DFT results

According to r2SCAN, the Sc$_{5}$Si$_{3}$/Si (100) metal-semiconductor junction, with C segregation has an interfacial energy σ of 0.69 J m-2.
According to r2SCAN, the Nb$_{3}$Au/β-Ga$_{2}$O$_{3}$ (001) metal-semiconductor junction has an interfacial energy σ of -0.86 J m-2.
At the r2SCAN level, the AuPb$_{3}$/ZnO (000$\bar{1}$) metal-semiconductor junction shows an interfacial energy σ of 0.72 J m-2.
At the r2SCAN level, the Pd$_{3}$Sn/AlGaSb$_{2}$ (001) metal-semiconductor junction shows an interfacial energy σ of 0.08 J m-2.
According to r2SCAN, NbB on 4H-SiC(0001) has an interfacial energy σ of 2.88 J m-2.
According to r2SCAN, the Eu/BAs (001) metal-semiconductor junction has an interfacial energy σ of -2.44 J m-2.
At the r2SCAN level, the Nb/AlGaSb$_{2}$ (110) metal-semiconductor junction shows an interfacial energy σ of 0.56 J m-2.
According to r2SCAN, the WSi$_{2}$/Si (110) metal-semiconductor junction has an interfacial energy σ of 1.68 J m-2.
At the r2SCAN level, the TaSi$_{2}$/CdZnTe$_{2}$ (110) metal-semiconductor junction shows an interfacial energy σ of 1.56 J m-2.
At the r2SCAN level, the TiCu$_{2}$Al/InGaAs$_{2}$ (001) metal-semiconductor junction shows an interfacial energy σ of 0.76 J m-2.
At the r2SCAN level, the TaNi$_{2}$Ga/CdZnTe$_{2}$ (001) metal-semiconductor junction shows an interfacial energy σ of 0.95 J m-2.
According to r2SCAN, Ru2B3 on AlGaN2(000-1) has an interfacial energy σ of 1.41 J m-2.
According to r2SCAN, the Ni$_{2}$Si/ZnTe (110) metal-semiconductor junction has an interfacial energy σ of 1.52 J m-2.
According to r2SCAN, PdCoO2 on CdSe(000-1) has an interfacial energy σ of -1.13 J m-2.
At the r2SCAN level, the TaS$_{2}$/SiGe (100) metal-semiconductor junction shows an interfacial energy σ of 0.49 J m-2.
At the r2SCAN level, the Zr$_{3}$Ir/AlGaAs$_{2}$ (001) metal-semiconductor junction shows an interfacial energy σ of -0.32 J m-2.